crystal	space group	theory	result	measured
MgInAlSe4	I-4, No. 82	r²SCAN	refractive indices for light polarised (across c) 2.311; refractive indices for light polarised (along c) 2.348	-
GeSi3	P-4m2, No. 115	r²SCAN	refractive indices for light polarised (across c) 3.511; refractive indices for light polarised (along c) 3.511	-
chalcopyrite InAlAs2	-	r²SCAN	refractive indices for light polarised (across c) 3.141; refractive indices for light polarised (along c) 3.103	-
Li10N3Br	P-6m2	r²SCAN	refractive indices for light polarised (across c) 2.127; refractive indices for light polarised (along c) 2.101	-
SbBO3	Cc	r2SCAN and r2SCAN+rVV10	refractive indices for light polarised (along z) 1.799; refractive indices for light polarised (along a) 1.930; refractive indices for light polarised (along b) 1.947	-
Zn2NCl	Pna21	r²SCAN	refractive indices for light polarised (along a) 2.056; refractive indices for light polarised (along b) 2.092; refractive indices for light polarised (along c) 2.104	-
10H-zinc sulfide	P63mc, No. 186	r²SCAN	refractive indices for light polarised (across c) 2.328; refractive indices for light polarised (along c) 2.331	ZnS (wurtzite, P63mc): refractive index 2.372 (at 589 nm, in the basal plane), refractive index 2.378 (at 589.3 nm, along c, 293 K)
Ti3O3N2	Cm, No. 8	r²SCAN	refractive indices for light polarised (at θ = 85° from z and φ = 180° from x) 2.576; refractive indices for light polarised (at θ = 5° from z and φ = 0° from x) 2.787; refractive indices for light polarised (along b) 3.038	-